{"formula": "GaTa4Te4Se4", "sg": "F-43m", "case": "(100) surface", "xc": "r²SCAN", "surface energy [J/m2]": 0.26}